DFT results

r2SCAN+U predicts that orthorhombic NdNiO3 has an orbital-resolved DOS at EF for Nd 5d (eV⁻¹ per Nd atom) of 0.009, an orbital-resolved DOS at EF for Ni 3d (eV⁻¹ per Ni atom) of 0.17 and an orbital-resolved DOS at EF for O 2p (eV⁻¹ per O atom) of 0.13. r²SCAN gives Hf1 Sc1 Zn2 (P4/mmm) an electric field gradient (EFG) Vzz at scandium nuclei of -1.19 ×10²¹ V/m², an EFG asymmetry parameter η at the Sc site of 0.00, a magnitude of the Sc quadrupole coupling constant of 6.32 MHz, a highest Sc NQR frequency of 1.35 MHz, an electric field gradient (EFG) Vzz at hafnium nuclei of 5.77 ×10²¹ V/m² and an EFG asymmetry parameter η at the Hf site of 0.00. r²SCAN predicts that Au2 Ca1 S2 (I41/amd) has an elastic modulus c11 of 63.4 GPa, an elastic modulus c12 of 21.9 GPa, an elastic modulus c13 of 43.1 GPa, an elastic modulus c33 of 114 GPa, an elastic modulus c44 of 12.9 GPa and an elastic modulus c66 of 10.7 GPa. r2SCAN+rVV10 with HSE06 band edges predicts that I-42d CdSnAs2(100) on F-43m CuI(100), fit 2 (remark: not checked against measurements) has a valence band discontinuity ΔEv (positive if higher in CdSnAs2) of 0.77 eV and a conduction band discontinuity ΔEc (positive if higher in CdSnAs2) of -1.60 eV. GGA-PBEsol predicts that an isolated sheet of Cd1 Cl2 has a CBM depth below vacuum of 3.90 eV. HSE gives Mg2 O6 Sc1 W1 (P1) a highest W on-site moment magnitude within atom-centered spheres of 0.40 μB. r²SCAN gives B3 Ir3 Ni1 (R-3) a ΔEf of -0.22 eV atom⁻¹. GGA-PBEsol predicts that Co4 Ni3 Pd2 Pt1 (P4mm) (under 20 GPa) has an atomic volume of 11.0 Å³ per atom. r²SCAN predicts that Er1 Pr1 S3 (P21/m) has an atomic volume of 23.2 Å³ per atom. HSE predicts that Li4Sm3TbTe8 (R-3m) (remark: 4f levels left out) has a calculated band gap including spin-orbit coupling of 1.13 eV. r2SCAN+rVV10 gives C12H22B12Cl12N4 (P-1) a me* (DOS) of 1.1 m₀, an effective density of states in the conduction band at room temperature of 2.7e+19 per cm³, a splitting between the lowest and second-lowest conduction bands of 0.90 eV, a mh* of 6.7 m₀, a DOS effective mass m*_DOS (holes) of 5.8 m₀ and an effective density of states in the valence band at room temperature of 3.5e+20 per cm³. r2SCAN+rVV10 gives Se1 Te5 Y6 (C2/m) an imaginary part of the interband dielectric function at 0.5 eV of 50, an imaginary part of the interband dielectric function at 0.75 eV of 62, an imaginary part of the interband dielectric function at 1 eV of 44, an imaginary part of the interband dielectric function at 1.25 eV of 20, an imaginary part of the interband dielectric function at 1.5 eV of 10 and an imaginary part of the interband dielectric function at 2 eV of 5.1.